{"compound": "AgGaTeSe", "space_group": "Cc", "system": "interstitial H, in the growth that favours it most", "method": "r²SCAN+rVV10 with HSE06 band edges", "defect formation energy ΔH_D,q (q = +1, E_F = E_V) [eV]": 1.06, "defect formation energy ΔH_D,q (q = -1, E_F = E_V) [eV]": 2.67}
{"compound": "SrGaAlTe₄", "space_group": "No. 125", "system": "temperature: 300 K", "method": "r²SCAN+rVV10", "phonon thermal conductivity in the a direction inside one 100 nm grain [W/m-K]": 1.1, "κ_L along b in a single 100 nm grain [W/m-K]": 1.1, "intragranular κ_lat along the c axis (grain size 100 nm) [W/m-K]": 1.7}
{"compound": "KGaF4", "space_group": "Cmcm", "method": "r2SCAN", "hole eff. mass (a direction) [mₑ]": 2.8, "hole mass along the b-axis [mₑ]": 20}
{"compound": "Cs₂CrOBr₅", "space_group": "No. 107", "method": "r2SCAN", "hole conductivity effective mass (directional harmonic mean) [mₑ]": 1.222, "maximum spin magnetic moment on a single atom [μB]": 1.454}
{"compound": "Ca₄SiN₄", "space_group": "No. 14", "system": "nitrogen self-interstitial (Nᵢ), in the growth regime where the defect forms most readily", "method": "r²SCAN with HSE06 band edges", "remark": "further charges may be stable", "defect formation energy ΔH_D,q (q = +1, E_F = E_V) [eV]": 0.59, "defect formation energy ΔH_D,q (q = 0, E_F = E_V) [eV]": 1.66, "defect formation energy ΔH_D,q (q = -1, E_F = E_V) [eV]": 3.15, "defect formation energy ΔH_D,q (q = -2, E_F = E_V) [eV]": 5.93}
{"compound": "Sb₃As", "space_group": "No. 166", "method": "r²SCAN+rVV10", "density of electronic states at ε_F [per eV per atom]": 0.35}
{"compound": "PbBiSe₂F", "space_group": "No. 129", "method": "r2SCAN", "remark": "doubtful", "hole conductivity effective mass (directional harmonic mean) [mₑ]": 0.211}
{"compound": "ZrNbV₄", "space_group": "No. 216", "system": "[111] axis strained uniaxially by -1%", "method": "r2SCAN", "mean atomic volume [Å³ per atom]": 15.7}
{"compound": "Mn₃Si", "space_group": "No. 221", "method": "r²SCAN+rVV10", "net magnetization [μB/atom]": 1.80}
{"compound": "Ce2PuTaN6", "space_group": "P21/c", "method": "HSE06", "computed minimum vertical gap between the valence and conduction bands [eV]": 1.74}
{"compound": "Sc2ZrRh5B2", "space_group": "P4/mbm", "method": "r2SCAN", "volume-normalized absorption cross section of a small nanosphere in water (400–700 nm) [μm²/μm³]": 13, "volume-normalized absorption cross section of a small nanosphere in water (700–1350 nm) [μm²/μm³]": 5.5}
{"compound": "Cu2ZnSiS4", "space_group": "Pc", "system": "Cd substituting for Cu (site 2 of 2), 1 in 8", "method": "r2SCAN", "ΔE_sub [eV]": 1.82}
{"compound": "Be₄Se₃O", "space_group": "No. 38", "method": "PBEsol", "computed band gap E_g [eV]": 0.81}
{"compound": "Ge₂SbSe₃", "space_group": "No. 11", "system": "temperature: 300 K", "method": "r²SCAN+rVV10", "cutoff frequency for 50% of the phonon heat transport [cm-1]": 37, "cutoff frequency for 90% of the phonon heat transport [cm-1]": 91}
{"compound": "MnFe₅", "space_group": "No. 38", "method": "r2SCAN", "density of states within about 0.2 eV of the Fermi energy [states/eV per atom]": 1.082, "spin polarisation near the Fermi level [%]": -46.24, "maximum spin magnetic moment on a single atom [μB]": 2.901}
{"compound": "Ca₂Rh₂In₃Sn", "space_group": "No. 8", "method": "r2SCAN", "elastic constant C46 [GPa]": 0.3}